First-principles data

## Y3InN4 (yttrium indium nitride) (R-3m, No. 166)
PET-MAD, harmonic, on a structure that the potential relaxed and DFT didn't results
edge ratio ν_high/ν_low of the lowest-lying vibrational band gap predicted by an ML potential (1 for a gapless spectrum): 1
vibrational zero-point energy calculated with a machine learning force field: 53.2 meV/atom
S_vib (298 K, MLIP): 180.0 J/(mol K)

## Nb-V-Pt compound NbV2Pt (Ama2, No. 40)
DFT-r2SCAN results
energy above the convex hull: 25 meV/atom
atomisation energy per atom: 5.82 eV atom⁻¹
DOS(EF): 0.97 per eV per atom
unenhanced Sommerfeld coefficient γ: 9.20 mJ/(mol K²)
mass per unit volume: 10.71 g/cm³
SOC-corrected formation energy: -0.464 eV atom⁻¹

## Nb-V-Mo compound NbV6Mo3 (P21/m, No. 11)
DFT-r2SCAN results
energy above the convex hull: 41 meV/atom
atomisation energy per atom: 5.20 eV atom⁻¹
DOS(EF): 0.99 per eV per atom
unenhanced Sommerfeld coefficient γ: 23.3 mJ/(mol K²)
mass per unit volume: 7.90 g/cm³

## Zr2MoO12P2 (Pbcn, No. 60)
DFT-r2SCAN results
heat capacity at constant volume (50 K): 54 J/(mol K)
heat capacity at constant volume (100 K): 131 J/(mol K)
heat capacity at constant volume (200 K): 231 J/(mol K)
heat capacity at constant volume (298 K): 289 J/(mol K)
heat capacity at constant volume (600 K): 371 J/(mol K)
heat capacity at constant volume (1000 K): 403 J/(mol K)

## BaSc4S6 (Cmcm)
DFT-r2SCAN results
energy above the convex hull: 53 meV/atom
atomisation energy per atom: 5.48 eV atom⁻¹
DOS(EF): 0.43 per eV per atom
unenhanced Sommerfeld coefficient γ: 11.2 mJ/(mol K²)
mass per unit volume: 3.68 g/cm³

## Ca10P6O24Se (P-3, No. 147)
DFT-r2SCAN results
vibrational entropy S_vib at T = 50 K: 49 J/(mol K)
vibrational entropy S_vib at T = 100 K: 201 J/(mol K)
vibrational entropy S_vib at T = 200 K: 517 J/(mol K)
vibrational entropy S_vib at T = 298 K: 775 J/(mol K)
vibrational entropy S_vib at T = 600 K: 1345 J/(mol K)
vibrational entropy S_vib at T = 1000 K: 1829 J/(mol K)

## Sc-Zn-In compound ScZn2In (P4/mmm, No. 123)
DFT-r2SCAN results
energy above the convex hull: 51 meV/atom
atomisation energy per atom: 2.67 eV atom⁻¹
DOS(EF): 0.58 per eV per atom
unenhanced Sommerfeld coefficient γ: 5.44 mJ/(mol K²)
mass per unit volume: 6.60 g/cm³

## Ca2NiSn2 (Pmmn)
DFT-r2SCAN results
energy above the convex hull: 0.0 meV/atom
atomisation energy per atom: 3.67 eV atom⁻¹
DOS(EF): 0.47 per eV per atom
unenhanced Sommerfeld coefficient γ: 5.55 mJ/(mol K²)
mass per unit volume: 5.05 g/cm³
SOC-corrected formation energy: -0.603 eV atom⁻¹